Computed values

* CoSI (space group No. 12), sheet, 2 layers: evGW0@r2SCAN calculated direct band gap 1.878 eV
* Sc₂Au₂Ga (space group No. 127): r2SCAN formation enthalpy -0.74 eV/atom
* Nb₆PtAu (space group No. 200): LDA mean density of states in a window of roughly ±0.4 eV centred on E_F 1.064 states/eV per atom, mixing energy relative to Nb₃Pt and Nb₃Au in the Pm3̄n structure -4.282 meV/atom
* Mg₂In₆Ga (space group No. 12): r2SCAN In 5s contribution to N(E_F) in states per eV per In atom 0.12, In 5p contribution to N(E_F) in states per eV per In atom 0.34, Ga 4s contribution to N(E_F) in states per eV per Ga atom 0.10, Ga 4p contribution to N(E_F) in states per eV per Ga atom 0.35
* LiZnNiF6 (space group P42nm): r2SCAN+U shifted to the HSE06 gap lowest photon energy with direct absorption coefficient α_dir ≥ 1 μm⁻¹ 2.78 eV, calculated onset–gap separation (E_onset − E_gap) 0.16 eV, lowest photon energy with direct absorption coefficient α_dir ≥ 10 μm⁻¹ 2.98 eV, coefficient of direct absorption for 589 nm light 0.00 per μm, ideal solar cell efficiency for a 0.5 μm thick absorber with direct absorption only 6.9 %
* SrSnTeO₆ (space group No. 149): PET-OMat-S (machine-learned potential) (remark: without LO-TO splitting) maximum zone-center phonon frequency (no LO-TO splitting) 647 cm-1
* CoRh4Ga5 (space group P4/mmm): r2SCAN principal EFG component V_zz at the Co site 0.79 ×10²¹ V/m², asymmetry parameter η of the Co EFG tensor 0.00, magnitude of C_Q(Co) 8.01 MHz, highest nuclear quadrupole resonance frequency of cobalt 1.72 MHz
* (110) C₁₆H₆O₈Zn₂ surface (space group No. 15), O termination above O and H: r2SCAN+rVV10 E_CBM − E_SS (lowest unoccupied surface state) 0.11 eV, azimuthally averaged tensile surface stress -0.4 N/m
* Sc4AsSb2Bi (space group P2/m), -1.2% biaxial strain in the (001) plane: r2SCAN a-axis length 7.028 Å, unit cell dimension b 4.051 Å, unit cell dimension c 7.206 Å, density 6.052 g cm⁻³, average nearest-neighbor distance 2.852 Å, minimum first-shell distance around Sb 2.870 Å
* IrSn₃Ge (space group No. 12): r2SCAN colour parameter L* 82, redness (a*) 1, CIE b* 0.00, chroma in the CIE L*a*b* colour space 1
* SnP2O6 (space group Pbca): r2SCAN+rVV10 principal EFG component V_zz at the Sn site -19.0 ×10²¹ V/m², asymmetry parameter η of the Sn EFG tensor 0.17
* TiRe(100) on a Cu(100) substrate, coincidence cell 4: r2SCAN+rVV10 W_sep 4.05 J m-2, d_min (film–substrate) 2.45 Å, contact potential difference -0.0678 eV
* C13H15CuN3O6S (space group P-1): r2SCAN+rVV10 average atomic basin volume of nitrogen from Bader analysis 12.7 Å^3, average atomic basin volume of hydrogen from Bader analysis 4.7 Å^3, average atomic basin volume of copper from Bader analysis 10.4 Å^3, average atomic basin volume of carbon from Bader analysis 9.2 Å^3, average atomic basin volume of oxygen from Bader analysis 17.6 Å^3, average atomic basin volume of sulfur from Bader analysis 5.1 Å^3
* Na₅Pr₄Si₄O₁₆F (space group No. 82), Al on the Si site (Al_Si), in the growth that favours it most: r2SCAN with HSE06 band edges ΔH_f (E_F = E_VBM + E_g/2) 0.13 eV
* Ba₃LaZr₂Ti₂N₈ (space group No. 8): r2SCAN+rVV10 lowest of the three principal plasma energies 1.74 eV, principal plasma energy ratio ħω_p,mid/ħω_p,max 0.96, fraction of incident solar radiation absorbed by a flat surface 75 %, T_vis (daylight, 10 nm thick film) 74 %, plasmonic figure of merit −ε′/ε″ at 1550 nm 1.70, R at 1550 nm 52 %
* NaPb₂NpO₆ (space group No. 14), 237Np Mössbauer spectrum: r2SCAN Np Mössbauer shift δ (w.r.t. NpAl₂) -81 mm/s, Np Mössbauer quadrupole coupling constant e²qQ -99.60 mm/s, principal EFG component V_zz at the Np site -50.9 ×10²¹ V/m², asymmetry parameter η of the Np EFG tensor 0.95
* ordered Ba₀.₅Sr₀.₅ (space group No. 194): WC formation enthalpy 0.01 eV/atom
* BaSr₂V₂O₈ (space group No. 166): r2SCAN hole eff. mass (ab plane) 5.5 m0, hole effective mass along the c axis 2.5 m0
* Li₂SnSe₃ (space group No. 9): r2SCAN + spin-orbit coupling thermopower of the undoped material at 900 K assuming DOS-proportional scattering -821 uV/K
* Cd2ZnS3 (space group Imm2): r2SCAN (remark: signs depend on the cell's orientation) d15 8.5 pC/N, d24 -8.6 pC/N, d31 3.4 pC/N, d32 -4.1 pC/N, d33 0.9 pC/N
* (101) orthorhombic Sb₂Se₃ surface (space group No. 62), Se termination above Se: r2SCAN+rVV10 filled surface-state position with respect to the VB maximum 0.12 eV, azimuthally averaged tensile surface stress 0.2 N/m
* orthopyroxene ZnSiO₃: r2SCAN electron–LO-phonon coupling constant α_e 2.05, E_b (electron polaron) 137 meV, m*_pol (electron) 0.63 m0, average energy of the polar longitudinal-optic modes 65 meV
* Ga₂Ge₃Bi₅ (space group No. 1): r2SCAN+rVV10 volume 28.8 Å³ per atom
* (100) ramsdellite TiO₂ surface (space group No. 62), 9.4 Å film: MS2 surface electron affinity (EA) 4.97 eV [experimental value: TiO2 (rutile, P42/mnm): surface electron affinity 4 eV]